Computed values

Crystal	Space group	Theory	Energy relative to the P-3m1 structure [meV/atom]
ScAgTe₂	P4̄m2	r2SCAN+D3(BJ)	100.1